Sr23BeHf4O32 [Cm] by a learned potential, harmonic, on a structure that the potential relaxed and DFT didn't => MLIP ratio of the top to the bottom of the first phonon gap (1 if gapless) 1.03, ZPE (MLIP) 51.2 meV atom⁻¹, vibrational entropy at 298 K by a learned potential 1458 J/(mol K)
Ce5Si4 [P41212] by r2SCAN => convex hull distance ΔE_hull 0.0 meV atom⁻¹, crystal binding energy relative to isolated atoms 4.99 eV atom⁻¹, density of states at the Fermi level 1.30 per eV per atom, bare linear specific-heat coefficient γb 27.54 mJ/(mol K²), density ρ 5.72 g/cm3 [lab value: density 5.707 g/cm³ (X-ray)]
ScFe4Si2 [P42/mnm], (001) face, 5.6 Å film by PBEsol+DMFT => Sommerfeld coefficient γ 119.00 mJ/(mol K²)
BaCu3Zn2 [Cmcm] by r2SCAN => convex hull distance ΔE_hull 3 meV atom⁻¹, crystal binding energy relative to isolated atoms 2.91 eV atom⁻¹, density of states at the Fermi level 0.42 per eV per atom, bare linear specific-heat coefficient γb 6.00 mJ/(mol K²), density ρ 6.98 g/cm3